[DFT-PBEsol] tetragonal LiAg3I4 (I-42m), under biaxial strain of +2% in the (001) plane: E_strain = 1.331 meV atom⁻¹, ⟨σ∥⟩ (tension positive) = 0.322 GPa
[WC] L10 NiFe (P4/mmm): N(E) within ~0.4 eV of EF = 0.767 states/eV per atom, spin polarization P close to the Fermi level = -32.26 %, maximum spin magnetic moment on a single atom = 2.624 μB [experiment: Fe0.5Ni0.5 (alloy, Fm-3m): ordered moment 2.6 μB (for Fe, neutron diffraction and magnetometry)]
[DFT-r2SCAN] tetragonal VCo4 (I4/m): bulk modulus B = 197 GPa
[DFT-HSE06] monoclinic NiSnTe4 (P2/m): calculated band gap Eg = 0.00 eV
[DFT-r2SCAN] monoclinic CeZrTaN3 (P2_1/m): CIELAB lightness L* = 71, CIELAB a* (+ red, − green) = 1, CIE b* = 9, chroma in the CIE L*a*b* colour space = 9
[PET-OMAD-S (machine-learned potential)] CaAs2 (Pnma), (010) surface, 7.6 Å film: E_surf = 0.56 J m⁻²
[r2SCAN with HSE06 band edges] monoclinic AuGeAs (C2), V(Ge) center, defect formation energy minimized over growth conditions (remark: further charges may be stable): formation energy for EF in the middle of the band gap = 1.96 eV
[DFT-r2SCAN] ZnSnAsP (Cc): elastic tensor component C46 = 0.0 GPa
[r2SCAN + spin-orbit coupling] orthorhombic Ba2Cu2O5 (Pna2_1), hole carriers (remark: The undoped crystal's own electrons and holes change the coefficient by 10 μV/K or more up to 10¹⁹ per cm³ at 900 K, and the second set's often at heavier doping and lower temperature too. Those values, of which some even have their sign reversed, hang on the gap, and on giving electrons and holes the same relaxation time. r2SCAN usually makes a gap too narrow; The holes are so heavy that they may hop rather than move in bands, which the calculation assumes): S (600 K, doping 1e+18 cm⁻³) = 850 μV K⁻¹, S (600 K, doping 1e+19 cm⁻³) = 652 μV K⁻¹, S (600 K, doping 1e+20 cm⁻³) = 453 μV K⁻¹, S (600 K, doping 1e+21 cm⁻³) = 255 μV K⁻¹
[DFT-r2SCAN] ThCr2Si2-type BaRu2As2 (I4/mmm): volume = 21.6 Å3/atom
[DFT-PBEsol] trigonal potassium metagallate (P-3m1): static dielectric constant = 12.5
[DFT-r2SCAN] tetragonal KGa3 (I-4m2), 600 K: phonon frequency below which 50% of the heat is carried for a grain size of 100 nm = 37 1/cm, phonon frequency below which 90% of the heat is carried for a grain size of 100 nm = 92 1/cm